PET-OMAD-S (machine-learned potential) gives cubic NbIn$_{3}$ (Fm$\bar{3}$m) (remark: doubtful: the cell and its end members may not have kept one structure) a mixing enthalpy (reference states: Nb and In, both in space group Im$\bar{3}$m) of 478.2 meV per atom.
r2SCAN+rVV10 gives rhombohedral LiYSe$_{2}$ (R$\bar{3}$m) a formation energy per atom of -1.96 eV/atom.